## RbNaSiO3 in Pc, no. 7
a learned potential, harmonic, on a structure that the potential relaxed and DFT didn't results
MLIP ratio of the top to the bottom of the first phonon gap (1 if gapless): 1.02
zero-point vibrational energy (ZPVE) from a machine-learning interatomic potential: 70.9 meV per atom
S_vib (298 K, MLIP): 137.4 J/(mol K)

## TiSnTe in P4/nmm, no. 129
a learned potential, harmonic, on a structure that the potential relaxed and DFT didn't results
MLIP ratio of the top to the bottom of the first phonon gap (1 if gapless): 1.12
zero-point vibrational energy (ZPVE) from a machine-learning interatomic potential: 27.0 meV per atom
S_vib (298 K, MLIP): 109.2 J/(mol K)

## Sr4Ti5P2O9 in P4/mmm
a learned potential, harmonic, on a structure that the potential relaxed and DFT didn't results
MLIP ratio of the top to the bottom of the first phonon gap (1 if gapless): 1
zero-point vibrational energy (ZPVE) from a machine-learning interatomic potential: 56.1 meV per atom
S_vib (298 K, MLIP): 444 J/(mol K)

## KNi4Be2As2 in P4/mmm, no. 123
PET-MAD, harmonic, on a structure that the potential relaxed and DFT didn't results
MLIP ratio of the top to the bottom of the first phonon gap (1 if gapless): 1.48
zero-point vibrational energy (ZPVE) from a machine-learning interatomic potential: 44.4 meV per atom
S_vib (298 K, MLIP): 247.5 J/(mol K)

## ZrPd2Zn in P6_3/mmc, no. 194
a learned potential, harmonic, on a structure that the potential relaxed and DFT didn't results
MLIP ratio of the top to the bottom of the first phonon gap (1 if gapless): 1.13
zero-point vibrational energy (ZPVE) from a machine-learning interatomic potential: 27.4 meV per atom
S_vib (298 K, MLIP): 143.2 J/(mol K)

## TiTaH3 in P4/nmm, no. 129, element: H
PET-OMat, harmonic (on a structure that the potential relaxed and DFT didn't) results
MLIP ratio of the top to the bottom of the first phonon gap (1 if gapless): 3.35
zero-point vibrational energy (ZPVE) from a machine-learning interatomic potential: 147.1 meV per atom
S_vib (298 K, MLIP): 67.5 J/(mol K)
harmonic vibrational heat capacity at T = 298 K using a machine-learning force field (MLFF): 54.5 J/(mol K)
MLIP-predicted mean hydrogen phonon frequency: 1198 1/cm
one-dimensional root-mean-square displacement of hydrogen at 298 K (MLIP): 0.138 Å

## NaCu3In5 in P6/mmm, no. 191, element: Na
a learned potential, harmonic, on a structure that the potential relaxed and DFT didn't results
MLIP ratio of the top to the bottom of the first phonon gap (1 if gapless): 1
zero-point vibrational energy (ZPVE) from a machine-learning interatomic potential: 20.8 meV per atom
S_vib (298 K, MLIP): 391.5 J/(mol K)
MLIP-predicted mean sodium phonon frequency: 126 1/cm
one-dimensional root-mean-square displacement of sodium at 298 K (MLIP): 0.167 Å

## NaLiN2O6 in P2_1/c, no. 14, element: Li
a learned potential, harmonic, on a structure that the potential relaxed and DFT didn't results
MLIP ratio of the top to the bottom of the first phonon gap (1 if gapless): 1.04
zero-point vibrational energy (ZPVE) from a machine-learning interatomic potential: 99.4 meV per atom
S_vib (298 K, MLIP): 190 J/(mol K)
MLIP-predicted mean lithium phonon frequency: 280 1/cm
one-dimensional root-mean-square displacement of lithium at 298 K (MLIP): 0.153 Å